Computed values

MACE-MPA-0 (machine-learned potential) predicts that Au2In2SnSb in P-4m2 has an energy of formation of -0.16 eV per atom.
r2SCAN+rVV10 gives a film of Ni$_3$S$_2$ (01-12) on BaZnO$_2$ (10-12), lattice match 2 (remark: this method failed a lab check: work of separation) a work of separation of 1.16 J/m².
r2SCAN+rVV10 predicts that a film of Ni$_3$P (110) on ZrCoBi (110) (remark: this method failed a lab check: work of separation) has a work of separation of 2.48 J/m².
r2SCAN + spin-orbit coupling predicts that hole-type charge carriers in AgBiP$_2$S$_6$ in P-1 (remark: The undoped crystal's own electrons and holes change the coefficient by 10 μV/K or more up to 10¹⁸ per cm³ at 900 K, and the second set's often at heavier doping and lower temperature too. Those values hang on the gap, and on giving electrons and holes the same relaxation time. r2SCAN usually makes a gap too narrow. HSE06 gives these bands a gap of 1.56 eV) has a Seebeck coefficient at 600 K (doping 1e+18 per cm³) of 678 μV/K, a Seebeck coefficient at 600 K (doping 1e+19 per cm³) of 480 μV/K, a Seebeck coefficient at 600 K (doping 1e+20 per cm³) of 282 μV/K and a Seebeck coefficient at 600 K (doping 1e+21 per cm³) of 88 μV/K.